First-principles data

When Sc₂AsSe (R3̄m) is calculated with DFT (r2SCAN), the resistivity times mean free path along worst axis is 18.1 ×10⁻¹⁶ Ω m².
When Ba₂Sr₃InAl₅ (P6̄m2) is calculated with DFT (r2SCAN), the mean Bader basin volume (Ba) is 28.8 Å³, the mean Bader basin volume (Sr) is 24.7 Å³, the mean Bader basin volume (In) is 64.9 Å³ and the mean Bader basin volume (Al) is 28.9 Å³.
When LiCaRuGa₃ (R3m) is calculated with r2SCAN+SOC, the density of states within about 0.4 eV of the Fermi level is 0.482 states/eV per atom and the energy of mixing from Ca2RuGa3 and Li2RuGa3 in the R-3m structure is 0.157 meV/atom.
When PmScSiO₅ (C2/c) is calculated with DFT (r2SCAN), the volume is 12 Å³ per atom.
When BaRhAsO₆ (P312) is calculated with DFT (r2SCAN), the electron density of states mass is 6.2 m_e, the effective density of conduction states at 300 K is 3.9e+20 per cm³, the distance to the next conduction band of its spin is 0.08 eV, the hole mass is 5.9 m_e, the hole density of states mass is 5.2 m_e and the effective density of valence states at 300 K is 2.9e+20 per cm³.
We ran DFT (r2SCAN) on Pt-site Ni (site 2 of 4) in Ti₂Pt₉Pd (P4/mmm) (sublattice concentration 1/18) and found that its lattice constant a is 3.896 Å, its lattice constant c is 11.80 Å, its mean distance from the doped site to its 12 nearest neighbours is 2.738 Å and its change in volume per atom is -1.129 %.
We ran DFT (r2SCAN) on Ir₃PtCu₂B₃ (Amm2) and found that its bulk modulus is 256 GPa.
When Li₃Bi₂PuSe₆ (C2/m) is calculated with DFT (r2SCAN), the electron density of states mass is 12 m_e, the effective density of conduction states at 300 K is 1e+21 per cm³, the distance to the next conduction band of its spin is 0.00 eV, the hole density of states mass is 21 m_e, the effective density of valence states at 300 K is 2.5e+21 per cm³ and the distance to the next valence band of its spin is 0.09 eV.